* Cs2SiO4H2 (space group C2/c): r2SCAN volume 16.7 Å³/atom
* Rb3SiH7 (space group P4/mbm): r2SCAN shifted to the HSE06 gap refractive index at 589 nm (across c) 1.75, refractive index at 589 nm (along c) 1.77
* Ga4Nb3Ti (space group Pmn2_1): r2SCAN volume 16.2 Å³/atom
* Pa2O4S (space group R-3m): r2SCAN theoretical band gap 1.48 eV
* ZnAg2SiO4 (space group Pc), +0.5% (010) biaxial strain: HSE06 theoretical band gap 2.25 eV
* SnSi3 (space group P3m1), neutral Si interstitial, 48-atom cell: WC density of states within about 0.4 eV of the Fermi level 0.124 states/eV per atom
* CuAu-ordered Ga2SbAs (space group P-4m2): r2SCAN+rVV10 mean Bader basin volume (Ga) 18.6 Å³, mean Bader basin volume (Sb) 34.7 Å³, mean Bader basin volume (As) 29.8 Å³
* ZnRh2La2 (space group C2/c): PBEsol+DMFT largest lasting moment of a d shell in the paramagnet 0.031 μB, largest instantaneous moment of a d shell 1.167 μB, mass enhancement of the quasiparticles 1.039
* Sr2Ge (001) surface (space group Pnma): HSE06, as a correction to r2SCAN+rVV10 (remark: about 0.5 eV less on a face of like energy) surface ionisation energy by HSE06 at the most stable face 2.44 eV, surface electron affinity by HSE06 1.70 eV
* Hg2BeTe3 (space group Cmc21), Co on Hg's site: r2SCAN+rVV10 with HSE06 band edges emission width at 300 K (hole capture at charge -1) 0.22 eV
* Sr3As2O8 (space group R-3m): AFQMC on cohesion (against r2SCAN) correction by AFQMC to the cohesive energy 0.01 eV per atom
* Zn2Ir4FeHf (space group P4/mmm): r2SCAN (remark: metallic, and in good metals electrons carry most of the heat) bulk over shear modulus 2.30, longitudinal sound speed 4.81 km/s, transverse sound speed 2.52 km/s, mean sound speed 2.82 km/s, Debye temperature 345 K, minimum lattice thermal conductivity 0.93 W/(m K)
* AgNaBeSiSe4 (space group I-4), under uniaxial strain of -0.8% in the [110] direction: PBEsol lowest optical phonon at the zone centre (negative if imaginary) 36.04 cm⁻¹, mean electronic relative permittivity 6.931, long-wavelength refractive index (mean over directions) 2.633
* 10H-ZnS (space group P63mc), S vacancy, site 2a at 0 0 0.28: r2SCAN with HSE06 band edges transition level above valence band (+2/0) 1.63 eV, transition level below conduction band (+2/0) 1.75 eV, transition level above valence band (0/-1) 2.91 eV, transition level below conduction band (0/-1) 0.47 eV, transition level above valence band (-1/-2) 2.98 eV, transition level below conduction band (-1/-2) 0.40 eV
* GaInS3 (space group P6_3/mmc): r2SCAN density 4.406 g/cm³, mean distance to the nearest neighbour 2.458 Å, lattice constant a 3.965 Å, lattice constant c 15.54 Å, mean distance from the S site to its first shell of neighbours 2.536 Å
* PdMg5 (space group Cmmm): r2SCAN width of hyperbolic range 0.00 eV, mean interband ε2 from 800 to 2500 nm 25
* ZrPdF6 (space group R-3): r2SCAN vibrational free energy (50 K) 47 meV/atom, vibrational free energy (100 K) 44 meV/atom, vibrational free energy (200 K) 30 meV/atom, vibrational free energy (298 K) 6 meV/atom, vibrational free energy (600 K) -107 meV/atom, vibrational free energy (1000 K) -315 meV/atom
* Y2H4S (space group R-3m): r2SCAN electron mass (in the ab plane) 0.65 m_e, electron mass (along c) 0.42 m_e
* Al2CuNi (space group P4/mmm), +2% (001) biaxial strain: r2SCAN density of states within about 0.2 eV of the Fermi level 0.231 states/eV per atom, mean Fermi velocity 9.469 10⁵ m/s, energy relative to the unstrained cell 5.402 meV/atom, mean in-plane stress, positive in tension 3.820 GPa
* film of WB2(0001) (P6_3/mmc) on Sr3Sn2O7(001) (Cmcm): r2SCAN+rVV10 with HSE06 band edges (remark: this method failed a lab check: a barrier's change between two metals on one substrate) electron barrier 0.35 eV, hole barrier 3.78 eV
* SnGeSSe (space group Pmn2_1): vdW-DF3-opt1 formation energy -0.40 eV/atom
* SnPuTl2Se4 (space group P2/m): r2SCAN+rVV10 electrons per atom (filled shells, Sn 5s) 1.8, band centre from the Fermi level (filled shells, Sn 5s) -5.63 eV, electrons per atom (filled shells, Sn 5p) 1.7, electrons per atom (filled shells, Se 4p) 4.4, band centre from the Fermi level (filled shells, Se 4p) -2.63 eV
* MoGd6O12 (space group R-3), neutral molybdenum monovacancy, in the molybdenum-rich limit: r2SCAN unrelaxed formation energy 18.26 eV, change of net moment 2 μB
* pyrite-type PtSb2: optB88-vdW bulk modulus 102 GPa